DFT results

Cs13Nb2In6As10 in P-1 by r2SCAN+rVV10 -> me* at 3° from c 3.6 m_e, me* (8° from [100]) 7.0 m_e, electron effective mass at 6° from the normal to the ac plane 11 m_e
Sr3Te4O11 in P-1, holes by HSE06+SOC -> thermoelectric power (TEP) at 300 K with doping of 1e+18 per cubic centimetre 704 μV K⁻¹, thermoelectric power (TEP) at 300 K with doping of 1e+19 per cubic centimetre 506 μV K⁻¹, thermoelectric power (TEP) at 300 K with doping of 1e+20 per cubic centimetre 310 μV K⁻¹, thermoelectric power (TEP) at 300 K with doping of 1e+21 per cubic centimetre 125 μV K⁻¹